Calculated properties

Task: estimate the r2SCAN+rVV10 result for Pnma LaLuO3(100) on P-6m2 WN(10-12) (remark: this method missed its lab check).
Answer: out-of-plane static dielectric constant of the film 25.7